First-principles data

Q: What does r²SCAN+rVV10 give for Sn2KI6 [C2/m]?
A: The states at Fermi level with spin-orbit coupling is 0.14 per eV per atom.

Q: What does r²SCAN give for AuTi4GeC2 [P-6m2]?
A: The states at Fermi level with spin-orbit coupling is 0.60 per eV per atom.

Q: What does r²SCAN give for Sn6Ir4Y [I-42m]?
A: The states at Fermi level with spin-orbit coupling is 0.31 per eV per atom.

Q: What does r²SCAN give for Al2GaIr2NiZr3 [Amm2]?
A: The states at Fermi level with spin-orbit coupling is 0.41 per eV per atom.

Q: What does r²SCAN give for IrPaPO [P4/nmm]?
A: The states at Fermi level with spin-orbit coupling is 0.56 per eV per atom.

Task: estimate the r²SCAN result for Au5Zn4 [P63/mcm].
Answer: states at Fermi level with spin-orbit coupling 0.27 per eV per atom

Q: What does r²SCAN give for Mg2MnIr5B2 [P4/mbm]?
A: The states at Fermi level with spin-orbit coupling is 0.26 per eV per atom and the cohesive energy with spin-orbit coupling is 5.61 eV/atom.

Task: estimate the r²SCAN result for Rh6Zr5Hf [C2/m].
Answer: states at Fermi level with spin-orbit coupling 0.42 per eV per atom and cohesive energy with spin-orbit coupling 6.36 eV/atom

Task: estimate the r²SCAN result for SnIn3Cu4 [Pmm2].
Answer: states at Fermi level with spin-orbit coupling 0.30 per eV per atom

Q: What does r²SCAN give for Ga2AuPd3 [Ibam]?
A: The states at Fermi level with spin-orbit coupling is 0.25 per eV per atom.

Task: estimate the r²SCAN result for In2AuCu [Amm2].
Answer: states at Fermi level with spin-orbit coupling 0.31 per eV per atom

Task: estimate the r²SCAN result for MgPt7Sb2 [I4/mmm].
Answer: states at Fermi level with spin-orbit coupling 0.46 per eV per atom

Q: What does r²SCAN give for Y10Si3Sb3 [P-62m]?
A: The states at Fermi level with spin-orbit coupling is 0.62 per eV per atom.

Q: What does r²SCAN+rVV10 give for SnZrPo [P4/nmm]?
A: The states at Fermi level with spin-orbit coupling is 0.18 per eV per atom.

Task: estimate the r²SCAN+rVV10 result for Cd2RaSb2 [P-3m1].
Answer: states at Fermi level with spin-orbit coupling 0.005 per eV per atom

Q: What does r²SCAN give for Ta2V4C3S3 [C2/c]?
A: The states at Fermi level with spin-orbit coupling is 0.52 per eV per atom and the cohesive energy with spin-orbit coupling is 6.29 eV/atom.

Q: What does r²SCAN give for Sc8GeTe3 [Pm]?
A: The states at Fermi level with spin-orbit coupling is 0.56 per eV per atom.

Task: estimate the r²SCAN result for Hf2NiAu3 [P4mm].
Answer: states at Fermi level with spin-orbit coupling 0.22 per eV per atom

Task: estimate the r²SCAN+rVV10 result for Au2CaSrSb2 [P-3m1].
Answer: states at Fermi level with spin-orbit coupling 0.03 per eV per atom

Task: estimate the r²SCAN result for Au5Ag5Mg [P-1].
Answer: states at Fermi level with spin-orbit coupling 0.26 per eV per atom

Q: What does r²SCAN+rVV10 give for ScLa3Ba3Te8 [R-3m]?
A: The states at Fermi level with spin-orbit coupling is 0.39 per eV per atom.

Task: estimate the r²SCAN result for SrPt2Zn9 [I41/amd].
Answer: states at Fermi level with spin-orbit coupling 0.48 per eV per atom

Task: estimate the r²SCAN result for antifluorite Ir2P.
Answer: states at Fermi level with spin-orbit coupling 0.30 per eV per atom and cohesive energy with spin-orbit coupling 5.82 eV/atom

Task: estimate the r²SCAN result for SnZnY2Ge [Pmmn].
Answer: states at Fermi level with spin-orbit coupling 0.25 per eV per atom